We ran r²SCAN+D3(BJ) on PNO₂F₆ (C2/m, No. 12) (remark: doubtful: two programs disagree under rVV10) and found that its unit cell volume (20 atoms) is 233.2 Å³.